DFT results

Compound & Symmetry & Case & expt. & Functional & Remark & Result \\
\hline
Sr2GdCu2RuO8 & P4/mmm & - & - & r²SCAN+U & - & mean Bader charge (Sr) 1.65 e; mean Bader charge (Gd) 2.14 e; mean Bader charge (Cu) 1.12 e; mean Bader charge (Ru) 2.15 e; mean Bader charge (O) -1.23 e \\
NbNiSi3 & Cmmm & +1.6% uniaxial strain along [001] & - & DFT-LDA & - & theoretical band gap 0.0 eV \\
C23H29O4P & P1, triclinic & - & - & r²SCAN+rVV10 & - & gap slope with pressure -105 meV/GPa; theoretical gap slope with log volume 1.08 eV; theoretical least direct gap slope with log volume 1.01 eV; hydrostatic bulk modulus 10.3 GPa \\
CrTiGeO6 & P4_2nm, tetragonal & - & - & r²SCAN+U & - & mean electron mass 6.90 electron masses \\
Pd3Bi2S2 (palladium bismuth sulfide) & I2_13, cubic & hole-type charge carriers & - & r²SCAN + spin-orbit coupling & The undoped crystal's own electrons and holes change the coefficient by 10 μV/K or more up to 10²¹ per cm³ at 300 K, up to 10²¹ at 600 K and up to 10²¹ at 900 K, and the second set's often at heavier doping and lower temperature too. Those values, of which some even have their sign reversed, hang on the overlap, and on giving electrons and holes the same relaxation time. r2SCAN can close a real gap & Seebeck coefficient at 600 K (doping 1e+18 per cm³) -4 μV/K; Seebeck coefficient at 600 K (doping 1e+19 per cm³) -4 μV/K; Seebeck coefficient at 600 K (doping 1e+20 per cm³) -3 μV/K; Seebeck coefficient at 600 K (doping 1e+21 per cm³) 1 μV/K \\
SnReS2Se2 & C2/m & - & - & r²SCAN+rVV10 & - & density of states within about 0.2 eV of the Fermi level 0.318 states/eV per atom; spin polarisation near the Fermi level 42.72 % \\
corundum-type dititanium trioxide & - & - & a = 5.15 Å (rhombohedral) & SCAN & - & lattice constant a 5.090 Å; lattice constant c 13.715 Å \\
Sc4GeSiC & Cmcm, orthorhombic & - & - & r²SCAN & - & permittivity at 633 nm (ε1) 7.5; permittivity at 633 nm (ε2) 19 \\
Mg-Zr-Rh compound Mg2Zr3Rh3 & P6_3/mcm, hexagonal & - & - & r²SCAN & - & nearest neighbours (Zr–Rh) 2.69 Å; nearest neighbours (Mg–Mg) 2.72 Å \\
BaAgInSn2 & Imm2 & - & - & PET-MAD-S 1.6 (machine-learned potential) & - & energy of formation -0.5 eV per atom \\
V2CrSi (vanadium chromium silicide) & P4_2/mmc, tetragonal & - & - & r²SCAN & - & states at the Fermi level 0.52 per eV per atom \\
indium monophosphide & - & - & longitudinal speed of sound 5.13 km/s (zincblende, 300 K), transverse speed of sound 3.1 km/s (zincblende, 300 K), Debye temperature 321 K (zincblende, 300 K) & PET-OMAD-S (machine-learned potential) & - & longitudinal speed of sound in a polycrystal 4.709 km/s; transverse speed of sound in a polycrystal 2.577 km/s; elastic Debye temperature 291.0 K \\